## palladium telluride Pd3Te (I-4, No. 82)
r²SCAN results
width of the photon-energy range with indefinite permittivity: 0.00 eV
metric chroma (C*): 4
lightness in CIE L*a*b* colour space: 76
colour coordinate a*: 3
b*: 3
lowest principal plasma energy: 1.83 eV